r2SCAN gives the (120) face of LiB6C (Amm2) a surface formation energy of 3.2 J/m².
As measured, Ga2Te5 (I4/m) has a density of 5.85 g/cm³ (tetragonal, single crystal, directly measured density). r2SCAN+rVV10 gives Ga2Te5 (I4/m) a theoretical density of 5.87 g/cm^3, a decomposition energy ΔEd (compound minus competing phases) of -15 meV atom⁻¹ and an E_coh per atom of 2.94 eV/atom.
HSE06 + spin-orbit coupling gives electrons in elpasolite Cs2NaBiF6 (Fm-3m) a Seebeck coefficient (1e+18 cm⁻³ doping, 300 K) of -581 uV/K, a Seebeck coefficient (1e+19 cm⁻³ doping, 300 K) of -384 uV/K, a Seebeck coefficient (1e+20 cm⁻³ doping, 300 K) of -196 uV/K and a Seebeck coefficient (1e+21 cm⁻³ doping, 300 K) of -62 uV/K.
r2SCAN + spin-orbit coupling gives conduction electrons in Na3P3O6N3H3·H2O (C2) a Seebeck coefficient (1e+18 cm⁻³ doping, 300 K) of -411 uV/K, a Seebeck coefficient (1e+19 cm⁻³ doping, 300 K) of -220 uV/K and a Seebeck coefficient (1e+20 cm⁻³ doping, 300 K) of -72 uV/K.
r2SCAN predicts that Ca4HfN4 (P-1) has a rigidity modulus of 45 GPa and a Young's modulus of 115 GPa.
r2SCAN+rVV10 with HSE06 band edges gives a cubic C(110)/hexagonal InN(10-10) stack a valence-band offset (C minus InN) of -0.23 eV and a conduction-band offset (C minus InN) of 4.39 eV.
r2SCAN gives foordite tin niobate a specific heat c at T = 300 K of 0.439 J/(g K).
r2SCAN+rVV10 gives a-As17Sb13Te26Se44 (remark: a learned potential made the glass; this method failed its lab check; its conductivities tend to be low) a kAF (T = 300 K) of 0.149 W/(m·K) and a heat diffusivity at 300 K of 0.117 mm²/s.
HSE06 predicts that Al4P2AsSb (Amm2) has a calculated largest eigenvalue gap in the neighborhood of the Fermi level of 1.080 eV and a calculated occupied-unoccupied gap of 1.080 eV.
HSE06+BSE predicts that N3Br (Cmc21) (at 4 GPa) has a binding energy of the first direct exciton of 1.675 eV.
PBEsol gives Sc5MnPd4 (P4/mmm) (spins alternating (001) planes) (remark: doubtful) a highest spin moment of any atom of 1.432 μB and an energy referenced to the solution from a ferromagnetic initial guess of -6.48 meV per Mn atom.
r2SCAN gives Fe2PtCu (Cmmm) a magnitude of the Fe spin magnetic moment with spin-orbit coupling of 3.10 μB, a magnitude of the Pt spin magnetic moment with spin-orbit coupling of 0.38 μB and a total spin magnetic moment with spin-orbit coupling of 6.40 μB per formula unit.
When BaO (Fm-3m) is measured, the formation enthalpy is -548.1 kJ/mol (cubic, 298 K). r2SCAN+rVV10 predicts that NaCl-type baria has an enthalpy of formation of -2.8 eV/atom.
r2SCAN+U predicts that Cs3Cu2F7 (I4/mmm) has a nearest-neighbour bond length d(Cu–F) of 1.88 Å and a nearest-neighbour bond length d(Cs–F) of 2.96 Å.
r2SCAN+rVV10 predicts that KSmGeSe4 (P21) has a number of electrons in occupied 3p states per K atom of 6.0, a barycentre of the filled part of the K 3p band referenced to the valence band edge Ev of -13.32 eV, a number of electrons in occupied 5d states per Sm atom of 1.8, a number of electrons in occupied 4s states per Ge atom of 1.2, a barycentre of the filled part of the Ge 4s band referenced to the valence band edge Ev of -9.40 eV and a number of electrons in occupied 4p states per Ge atom of 2.3.
Boltzmann equation in PET-MAD, on a structure that the potential relaxed and DFT didn't predicts that HgGa2SnP4 (I-42m) (temperature: 300, grain: 50) has an average lattice thermal conductivity at 300 K for a grain size of 50 nm (BTE, machine-learning potential) of 3.61 W/(m·K).
DD-RSH-CAM gives an oxygen monovacancy (VO) in monocalcium gallate (CaGa2O4) (Pna21) (site 4a at 0.09 0.13 0.52) (remark: further charges may be stable) a (0/+2) level relative to the valence band maximum of 4.45 eV and a (0/+2) level's depth below the conduction band minimum of 2.29 eV.
r2SCAN predicts that NaScS2 (P-3m1) has an atomic volume of 20 Å³/atom.
r2SCAN+U gives RbYMnWO6 (P21) an electric field gradient Vzz at Mn of 6.07 ×10²¹ V/m², an EFG asymmetry (Mn) of 0.21, a modulus of the manganese nuclear quadrupole coupling e²Qq/h of 48.4 MHz, a highest Mn NQR frequency of 14.4 MHz, an electric field gradient Vzz at W of -6.84 ×10²¹ V/m² and an EFG asymmetry (W) of 0.72.
HSE06 predicts that Rb2Pb4O7 (P-1) has an atomic volume of 19 Å³/atom.
r2SCANh predicts that Sr2Bi2O5 (Pnma) (on the r2SCAN structure) has a calculated bandgap energy of 3.3 eV.
r2SCAN gives the (001) face of niobium diarsenide (NbAs2) (C2/m) (outermost layer As, subsurface Nb) a surface formation energy of 1.6 J/m².
HSEsol predicts that the (010) surface of PbSn5Te6 (C2/m) (20.1 Å film) has a calculated bandgap energy of 0.3 eV.
r2SCAN+rVV10 predicts that HgBe3Te4 (Pmn21) has a calculated smallest direct band-gap energy Eg,dir of 1.80 eV.
r2SCAN predicts that Sc4HfP5 (Immm) has a Fermi-level DOS projected onto Sc 3d orbitals (per eV per Sc atom) of 0.22, a Fermi-level DOS projected onto Hf 5d orbitals (per eV per Hf atom) of 0.43 and a Fermi-level DOS projected onto P 3p orbitals (per eV per P atom) of 0.076.
r2SCAN predicts that Ca2PdPt2 (C2/c) has a hyperbolic spectral bandwidth Δ(ħω) of 0.00 eV and an average imaginary part of the interband relative permittivity (800–2500 nm) of 25.
r2SCAN with hybrid band edges predicts that amorphous Si1O0.8N0.8 on GaN (remark: a learned potential made the glass; this method failed a lab check: barrier for electrons) has an electron injection barrier of 3.213 eV.
r2SCAN's bands fitted to HSE06's (with spin-orbit coupling) gives NaInSn3Ge2 (P21212) (temperature: 300, bands: hse06, carriers: electrons, doping: 19) an energy gap Eg of the band structure used, at the HSE06+SOC level of 0.39 eV.
r2SCAN predicts that AgCuZnF6 (P-31c) has a nearest-neighbour bond length d(Cu–F) of 1.92 Å, a nearest-neighbour bond length d(Zn–F) of 2.03 Å and a nearest-neighbour bond length d(Ag–F) of 2.35 Å.
r2SCAN predicts that TbNi3Ga2 (P6/mmm) has a bulk modulus of 140 GPa.
r2SCAN predicts that V2CrRu (P4/mmm) has an average imaginary part of the interband relative permittivity (800–2500 nm) of 33.
LDA gives Ta2TiMoSi4 (Pmm2) (-1% uniaxial strain along [010]) a density of states N(E) averaged over approximately EF ± 0.2 eV of 0.421 states/eV per atom, a strain energy per atom of 0.837 meV atom⁻¹ and a uniaxial tensile stress (negative in compression) of -2.179 GPa.